Cs$_2$RbUCl$_6$ in Pmmn | hybrid DFT (HSE06) | calculated E$_g$ (direct) 2.61 eV
Pb$_2$V$_3$O$_9$ in P1 | hybrid DFT (HSE06) | calculated E$_g$ (direct) 3.02 eV | calculated band-gap energy (incl. SOC) 3.00 eV
SrAl2S4 in Fddd | hybrid DFT (HSE06) | calculated E$_g$ (direct) 4.85 eV | calculated band-gap energy (incl. SOC) 4.81 eV
Be2 H7 Li2 Rb1 in Pnma, no. 62 | hybrid DFT (HSE06) | calculated E$_g$ (direct) 5.78 eV | calculated band-gap energy (incl. SOC) 5.37 eV
C$_{14}$H$_{12}$BrF$_3$O$_2$ in P2$_1$ | hybrid DFT (HSE06) | calculated E$_g$ (direct) 5.04 eV | calculated band-gap energy (incl. SOC) 5.02 eV
Tl$_3$U$_2$VSe$_6$ in C2/m | r2SCAN+rVV10 | calculated E$_g$ (direct) 0.29 eV | calculated band-gap energy (incl. SOC) 0.28 eV
RbCa$_2$IO$_6$ in Pnnm | hybrid DFT (HSE06) | calculated E$_g$ (direct) 4.69 eV | calculated band-gap energy (incl. SOC) 4.70 eV | calculated SOC-corrected minimum direct gap 4.70 eV
Rb3La2PuO6 in C2/m | hybrid DFT (HSE06) | calculated E$_g$ (direct) 2.38 eV
AgHgNiF$_6$ in C2/c | hybrid DFT (HSE06) | calculated E$_g$ (direct) 2.29 eV | calculated band-gap energy (incl. SOC) 2.23 eV
YCrTaO$_6$ in P$\bar{3}$1c | hybrid DFT (HSE06) | calculated E$_g$ (direct) 2.40 eV | calculated band-gap energy (incl. SOC) 2.23 eV
tetragonal lanthanum oxychloride in P4/nmm | DFT-PBE | calculated E$_g$ (direct) 4.07 eV
Ba$_3$Sb$_2$P in P$\bar{6}$2m | hybrid DFT (HSE06) | calculated E$_g$ (direct) 1.27 eV | calculated band-gap energy (incl. SOC) 0.64 eV | calculated SOC-corrected minimum direct gap 1.18 eV